{"compound": "Tl4SeClF", "space_group": "P21/m", "method": "r2SCAN+rVV10", "formation energy [eV per atom]": -1.02}
{"compound": "PbTiS3", "space_group": "Pnma", "method": "DFT (r2SCAN)", "formation energy [eV per atom]": -1.15}
{"compound": "Ba4PCl5", "space_group": "Immm", "method": "vdW-DF-C09", "formation energy [eV per atom]": -2.51}
{"compound": "Sr2YNbO6", "space_group": "C2/m", "method": "MACE-MPA-0+D3(BJ) (machine-learned potential)", "formation energy [eV per atom]": -3.29}
{"compound": "Sm6MgGe2S14", "space_group": "P3", "method": "DFT (r2SCAN)", "formation energy [eV per atom]": -1.85}
{"compound": "A15 Mo3Si", "experimental value": "formation enthalpy -116.4 kJ/mol (cubic)", "method": "DFT (r2SCAN)", "formation energy [eV per atom]": -0.33}
{"compound": "SrIr2Zn", "space_group": "R-3m", "method": "DFT (r2SCAN)", "formation energy [eV per atom]": -0.31}
{"compound": "Mg3RhCu2", "space_group": "P4/mmm", "method": "DFT (r2SCAN)", "formation energy [eV per atom]": -0.22}
{"compound": "NdIrP", "space_group": "I41md", "method": "DFT-PBEsol", "formation energy [eV per atom]": -1.17}
{"compound": "LiPuBi", "space_group": "P63/mmc", "method": "DFT (r2SCAN)", "formation energy [eV per atom]": -0.70}
{"compound": "Ni2CuAl3", "space_group": "Cmmm", "method": "SOGGA", "remark": "doubtful: it includes the strain energy of another functional's geometry", "formation energy [eV per atom]": -0.54}
{"compound": "CaSn(CO3)2", "space_group": "P21/c", "method": "DFT (r2SCAN)", "formation energy [eV per atom]": -1.90}
{"compound": "PtCu2Zn3", "space_group": "P-3m1", "method": "DFT (r2SCAN)", "formation energy [eV per atom]": -0.28}
{"compound": "Gd6TeO12", "space_group": "R-3", "method": "DFT (r2SCAN)", "formation energy [eV per atom]": -3.29}
{"compound": "Nb2CAs MAX phase", "space_group": "P63/mmc", "method": "OFR2", "formation energy [eV per atom]": -0.76}
{"compound": "V5Ru3", "space_group": "Cmmm", "method": "DFT (r2SCAN)", "formation energy [eV per atom]": -0.37}
{"compound": "Be2ZnCdTe4", "space_group": "Pc", "method": "WC", "remark": "doubtful: it includes the strain energy of another functional's geometry", "formation energy [eV per atom]": -0.36}
{"compound": "Li2TlNO4", "space_group": "I-42m", "method": "DFT (LDA)", "remark": "doubtful: it includes the strain energy of another functional's geometry", "formation energy [eV per atom]": -1.21}
{"compound": "Co5Si3", "space_group": "P63/mcm", "method": "DFT (r2SCAN)", "formation energy [eV per atom]": -0.31}
{"compound": "BaAg2VS4", "space_group": "I222", "method": "DFT (r2SCAN)", "formation energy [eV per atom]": -1.07}
{"compound": "GaAl2PAs2", "space_group": "Immm", "method": "DFT (r2SCAN)", "formation energy [eV per atom]": -0.21}
{"compound": "Hf0.25Mn0.75B2", "space_group": "P6/mmm", "system": "random alloy", "method": "DFT (r2SCAN)", "formation energy [eV per atom]": -0.44}
{"compound": "GdCu16Cd8Sn7Te23S8I", "space_group": "P1", "method": "r2SCAN+rVV10", "formation energy [eV per atom]": -0.34}
{"compound": "LaSc2Al2", "space_group": "P4/mbm", "method": "DFT-PBEsol", "formation energy [eV per atom]": -0.32}
{"compound": "Be2Zn5S7", "space_group": "R3m", "method": "PET-OMAD-S (machine-learned potential)", "formation energy [eV per atom]": -0.87}
{"compound": "TaCoIr", "space_group": "Pmmm", "method": "DFT-PBEsol", "formation energy [eV per atom]": -0.45}
{"compound": "CdNi2F6", "space_group": "P42/mnm", "method": "r2SCAN+U", "formation energy [eV per atom]": -2.34}
{"compound": "PdAgAu2", "space_group": "P4/mmm", "method": "DFT (r2SCAN)", "formation energy [eV per atom]": -0.12}
{"compound": "Sn5CGe4", "space_group": "I-4", "method": "WC", "remark": "doubtful: it includes the strain energy of another functional's geometry", "formation energy [eV per atom]": 0.24}
{"compound": "LaSeF", "space_group": "R-3m", "method": "DFT (r2SCAN)", "formation energy [eV per atom]": -3.27}
{"compound": "CaYAlGe2", "space_group": "Pnma", "method": "DFT-PBEsol", "formation energy [eV per atom]": -0.69}
{"compound": "Cs3Na3CdCl8", "space_group": "R-3m", "method": "r2SCAN+rVV10", "formation energy [eV per atom]": -2.04}